Q: What does r2SCAN+rVV10 give for Ga5P3Se3 (Pc)?
A: The volume of the unit cell (22 atoms) is 485.3 Å³ and the volume per atom is 22.06 Å³.

Q: What does HISS give for Na2HgSiS4 (I-42m)?
A: The volume of the unit cell is 384.8 Å³ and the number of atoms in the cell is 16.

Task: estimate the HSE result for Ag8 Bi1 In3 (R3m).
Answer: volume of the unit cell (hexagonal axes) 747.5 Å³, number of atoms in the cell 36 and volume per atom 20.76 Å³

Task: estimate the LDA result for gallium sesquisulfide (R-3c).
Answer: volume of the unit cell (hexagonal axes) 528.7 Å³, number of atoms in the cell 30 and volume per atom 17.62 Å³